revTPSS predicts that Li2ClF in P4/mmm has a unit cell volume of 51.79 Å³ and a number of formula units Z of 1.
GGA-PBEsol gives Li2CaMgBr6 in R3, rhombohedral a unit-cell volume (hexagonal axes) of 758.6 Å³, a number of formula units Z of 3 and a volume per atom of 25.29 Å³.
GGA-PBE predicts that Ruddlesden-Popper Ba2ZrS4 has a unit cell volume (Z = 2) of 394.1 Å³.
GGA-PBEsol gives NiAs-type barium monoxide in P6_3/mmc, hexagonal a conventional cell volume of 79.44 Å³ and a number of formula units Z of 2.
r²SCAN gives InGaPAs in Pmm2, orthorhombic a cell volume V of 193.2 Å³ and a number of formula units Z of 2.
GAM predicts that strontium hexafluorogermanate (SrGeF6) in P312, trigonal has a cell volume V of 127.8 Å³ and a number of atoms in the cell of 8.
GGA-PBEsol gives MgHf2O5 in Cmcm, orthorhombic a conventional cell volume of 421.9 Å³ and a number of formula units Z of 4.
r²SCAN predicts that RbMgAgTe2 in I-4m2, tetragonal has a conventional cell volume (10 atoms) of 322.8 Å³.
r²SCAN predicts that alpha-tungstic oxide in P4/nmm, tetragonal has a volume of the conventional unit cell of 112.1 Å³ and a number of atoms in the cell of 8.
GFN1-xTB (tight binding) gives dhcp palladium a unit cell volume of 63.36 Å³, a number of atoms in the cell of 4 and a volume per atom of 15.84 Å³.
vdW-DF3-opt2 gives BaMg2Au2 in I4/mmm, tetragonal a conventional cell volume (10 atoms) of 250.4 Å³.
r²SCAN gives CsCO2N6 in P2_1/c, monoclinic a unit cell volume of 629.6 Å³, a number of formula units Z of 4 and a volume per atom of 15.74 Å³.